Compound  Space group  Theory  Result
Ga6AlSn  P4/mmm  r2SCAN  mean Bader atomic volume of gallium 19.0 Å^3; mean Bader atomic volume of aluminum 14.3 Å^3; mean Bader atomic volume of tin 23.6 Å^3
Mn₂CoIr₉  P4/mmm  r2SCAN  mean Bader atomic volume of manganese 8.9 Å^3; mean Bader atomic volume of cobalt 9.3 Å^3; mean Bader atomic volume of iridium 15.4 Å^3
Nb2Pd8Pt  C2/m  r2SCAN  mean Bader atomic volume of niobium 12.5 Å^3; mean Bader atomic volume of palladium 15.7 Å^3; mean Bader atomic volume of platinum 17.6 Å^3
Mg2Ga7  P-31m  r2SCAN  mean Bader atomic volume of magnesium 7.0 Å^3; mean Bader atomic volume of gallium 22.1 Å^3
hexagonal Pd2Ge  P-62m  r2SCAN  mean Bader atomic volume of palladium 16.1 Å^3; mean Bader atomic volume of germanium 13.0 Å^3
Co2Ni5Pd2  C2/m  r2SCAN  mean Bader atomic volume of cobalt 10.5 Å^3; mean Bader atomic volume of nickel 10.9 Å^3; mean Bader atomic volume of palladium 14.7 Å^3
HfNbSe₄  C2/m  r2SCAN+rVV10  mean Bader atomic volume of hafnium 12.9 Å^3; mean Bader atomic volume of niobium 13.6 Å^3; mean Bader atomic volume of selenium 28.6 Å^3
Hf₄In₅Al₂  P2/m  r2SCAN  mean Bader atomic volume of hafnium 17.8 Å^3; mean Bader atomic volume of indium 24.2 Å^3; mean Bader atomic volume of aluminum 17.9 Å^3
Ti₂VS₄  C2/m  r2SCAN  mean Bader atomic volume of titanium 9.3 Å^3; mean Bader atomic volume of vanadium 10.2 Å^3; mean Bader atomic volume of sulfur 22.6 Å^3
Pb7Sb8S19  C2/c  r2SCAN+rVV10  mean Bader atomic volume of lead 24.9 Å^3; mean Bader atomic volume of antimony 22.3 Å^3; mean Bader atomic volume of sulfur 27.2 Å^3
C₁₈H₁₀F₄I₂OS  P-1  r2SCAN+rVV10  mean Bader atomic volume of carbon 10.6 Å^3; mean Bader atomic volume of hydrogen 6.6 Å^3; mean Bader atomic volume of oxygen 17.0 Å^3; mean Bader atomic volume of sulfur 17.3 Å^3; mean Bader atomic volume of iodine 42.7 Å^3; mean Bader atomic volume of fluorine 15.7 Å^3
Y5BiP6  C2/m  r2SCAN  mean Bader atomic volume of yttrium 15.2 Å^3; mean Bader atomic volume of bismuth 22.8 Å^3; mean Bader atomic volume of phosphorus 30.3 Å^3